Simulation summary

Crystal	Space group	Theory	Result
CoPd2Al3	#123	r²SCAN	unit cell volume (Z = 1) 80.04 Å³
GaAl3AsPSb2	#8	r²SCAN	unit cell volume (16 atoms) 404.5 Å³
Hf5Zr3O4	Cm	SevenNet-0 (machine-learned potential)	unit cell volume 379.3 Å³; number of formula units Z 2; volume per atom 15.80 Å³
A15 Ti3Sb	-	GGA-PBEsol	unit cell volume 136.8 Å³; number of formula units Z 2
α-ZrSi	-	GGA-PBE	unit cell volume 142.0 Å³; number of atoms in the cell 8
Cd3ZnSeTe3	#160	r²SCAN+D3(BJ)-ATM	unit cell volume (hexagonal axes) 754.4 Å³; number of atoms in the cell 24
Ba2PtNiSb2	P-6m2	r²SCAN	unit cell volume 175.2 Å³; number of atoms in the cell 6; volume per atom 29.20 Å³
Co7Pd	#44	r²SCAN	unit cell volume (16 atoms) 180.7 Å³; volume per atom 11.30 Å³
In2GaSb2As	P3m1	GGA-PBEsol	unit cell volume 366.3 Å³; number of atoms in the cell 12; volume per atom 30.53 Å³
SnGe3Te4	#221	SCAN+rVV10	unit cell volume 219.2 Å³; number of formula units Z 1
antiperovskite Mn3IrN	-	r²SCAN	unit cell volume 60.70 Å³; number of formula units Z 1
FeCo5	P-3m1	r²SCAN	unit cell volume 66.66 Å³; number of formula units Z 1
Zn2V3O8	#96	HSE	unit cell volume 577.7 Å³; number of atoms in the cell 52
Ti3SnO8	#10	r²SCAN	unit cell volume (Z = 1) 129.8 Å³; volume per atom 10.82 Å³
Mg2Y	#139	optB88-vdW	unit cell volume 153.8 Å³; number of atoms in the cell 6; volume per atom 25.63 Å³
Nb3HfO8	#21	WC	unit cell volume (24 atoms) 293.8 Å³
Ge2BiSbSe5	Cm	SevenNet-0 (machine-learned potential)	unit cell volume 510.6 Å³; number of formula units Z 2
Ba3Fe4MoO12	#1	r²SCAN+U	unit cell volume 334.0 Å³; number of atoms in the cell 20; volume per atom 16.70 Å³
Cs3Sc2I9	#194	r²SCAN+rVV10	unit cell volume 1198 Å³; number of formula units Z 2; volume per atom 42.78 Å³
CrTaN2	#166	r²SCAN	unit cell volume (hexagonal axes) 117.7 Å³; number of atoms in the cell 12
CdSiN2	#33	HSE	unit cell volume 188.8 Å³; number of formula units Z 4
PdV2Se6	#12	r²SCAN+D3(BJ)	unit cell volume (Z = 2) 357.2 Å³
n = 2 Ruddlesden–Popper Sr3Ti2O7	-	HSE	unit cell volume 308.3 Å³; number of formula units Z 2; volume per atom 12.85 Å³
NaLi2AcBi2	#164	GGA-PBEsol	unit cell volume (Z = 1) 159.1 Å³; volume per atom 26.51 Å³
MgCd2S2Te	#8	HSE	unit cell volume 332.3 Å³; number of atoms in the cell 12; volume per atom 27.69 Å³
Pb3BiV3O12	Cc	r²SCAN+D3	unit cell volume 1231 Å³; number of atoms in the cell 76
MgAg2Au	#119	r²SCAN	unit cell volume (8 atoms) 138.9 Å³
Zr2AgAl3	#166	GAM	unit cell volume (hexagonal axes) 321.9 Å³; number of atoms in the cell 18
Zn3PbSn2As3P3	Pmm2	PET-MAD-S 1.6 (machine-learned potential)	unit cell volume 292.8 Å³; number of atoms in the cell 12; volume per atom 24.40 Å³
Ba3InGa	#63	r²SCAN+rVV10	unit cell volume 832.0 Å³; number of atoms in the cell 20; volume per atom 41.60 Å³
TiGeTe3	Pnma	r²SCAN+D4	unit cell volume (Z = 4) 591.0 Å³
SnSi7	#115	SCAN	unit cell volume 172.3 Å³; number of atoms in the cell 8